Calculated properties

When H2Si2O3 (R-3) is calculated with DFT-HSE06, the calculated band-gap energy is 8.09 eV.